DFT results

tetragonal BeCN$_{2}$ (I$\bar{4}$m2), compare: structure
functional: PBE against the same structure
energy with respect to the lower-energy polymorph reported for the trial (PBE): 59 meV/atom

orthorhombic CaTa$_{2}$O$_{6}$ (Pmc2$_{1}$), compare: structure
functional: PBE against the same structure
energy with respect to the lower-energy polymorph reported for the trial (PBE): 21 meV/atom